Simulation summary

DFT-PBEsol gives the (40-41) Zr15WO9N16 surface (R3) a γ_surf of 1.29 J/m^2. DFT-r2SCAN predicts that La2MgIr4Sb3 (P-4m2) has a lightness (L*) of 73, a CIE 1976 a* coordinate of 0.00, a CIELAB yellow-blue coordinate b* of 1 and a CIE 1976 a,b chroma of 1. DFT-r2SCAN gives RhPtCuZn (F-43m) a minimum Pt–Cu interatomic distance of 2.59 Å, a minimum Pt–Zn interatomic distance of 2.59 Å and a minimum Rh–Cu interatomic distance of 2.59 Å. DFT-HSE06 gives Cu2NiSn (P4/mmm) (-1.5% [110] uniaxial strain) a lowest q = 0 optical phonon frequency ν_opt (minus sign if imaginary) of 117.8 cm-1. rev-vdW-DF2 gives a neutral La vacancy in La2Ni2Ga (Cmmm) (30-atom cell) a DOS within ~0.4 eV of EF of 0.772 states/eV per atom. r²SCAN shifted to the HSE06 gap gives SmTbN2 (R-3m) a zero-frequency electronic refractive index of 3.36, an electronic dielectric constant of 11.3, a n at 589 nm of 2.81, a birefringence Δn at long wavelengths of 0.011, a Δn(589 nm) of 0.006 and a direct absorption onset at α = 1 μm⁻¹ of 1.01 eV. DFT-r2SCAN predicts that Cr2Fe3Ni4 (C2/m) (remark: doubtful) has a net magnetic moment μ of 0.56 μB per atom. r²SCAN+rVV10 with HSE06 band edges gives Li in an interstitial position in PtO2 (platinic oxide) (P63mc) (chemical potential limit: equilibrium with host decomposition phases) (remark: further charges may be stable) a formation energy for EF in the middle of the band gap of 1.07 eV. DFT-r2SCAN gives the (001) Y2MoO6 surface (P42/mnm) (terminated by Y over 2 O) a γ_surf of 0.97 J/m^2. r²SCAN+rVV10 gives Sc(ClO4)2(OH)·H2O (P21/c) a cell volume per atom of 11.5 Å3/atom. DFT-r2SCAN gives Pt3Cu5 (Cmmm) an E_form of -0.15 eV/atom. DFT-r2SCAN predicts that Sc5Co4Si10 (P4/mbm) has an elastic stiffness C11 of 273 GPa, an elastic stiffness C12 of 73.1 GPa, an elastic stiffness C13 of 75.8 GPa, an elastic stiffness C33 of 257 GPa, an elastic stiffness C44 of 63.6 GPa and an elastic stiffness C66 of 83.6 GPa.